We ran r²SCAN with HSE06 band edges on a vanadium substitutional on Sc in orthorhombic scandium molybdate (remark: further charges may be stable) and found that its transition level above valence band (+2/+1) is 1.92 eV, its transition level below conduction band (+2/+1) is 3.23 eV, its transition level above valence band (+1/0) is 2.79 eV, its transition level below conduction band (+1/0) is 2.35 eV, its transition level above valence band (0/-1) is 4.06 eV and its transition level below conduction band (0/-1) is 1.08 eV.